Simulation summary

Task: estimate the RPBE result for spinel zinc cobaltite.
Answer: highest phonon at Γ with LO-TO splitting 654 cm⁻¹

Task: estimate the B3LYP result for Ta4AlC3 in P63/mmc (remark: the same as without the splitting, since it is a metal in B3LYP).
Answer: highest phonon at Γ with LO-TO splitting 697 cm⁻¹

Experimentally, ZnTe (F-43m) has a zone-centre LO phonon of 207 cm⁻¹ (cubic, 298 K, Raman scattering).
Task: estimate the revPBE result for zinc-blende ZnTe.
Answer: highest phonon at Γ with LO-TO splitting 189 cm⁻¹ and LO phonon at Γ 189 cm⁻¹

Task: estimate the HSE06+D3 result for wittichenite Cu3BiS3.
Answer: highest phonon at Γ with LO-TO splitting 367 cm⁻¹